Calculated properties

Q: What does r2SCAN+rVV10 give for GaAsSeS₃ (P1) (at 600 K)?
A: The median free path (heat carriers) is 17 nm, the median speed (heat carriers) is 2.2 km/s and the median lifetime (heat carriers) is 7.4 ps.

Q: What does r2SCAN give for MgZn₂NiO₄ (Cmmm)?
A: The longitudinal speed of sound in a polycrystal is 7.226 km/s, the transverse speed of sound in a polycrystal is 3.950 km/s and the elastic Debye temperature is 620.1 K.

Q: What does r2SCAN+D3(BJ) give for AgAuAl₂O₄ (P6̄m2) (+2% uniaxial strain along [0001])?
A: The volume is 11.1 Å³ per atom.

Task: estimate the r2SCAN+U result for CaNi₂(AsO₄)₂ (R3̄).
Answer: elastic constant (C15) 6.7 GPa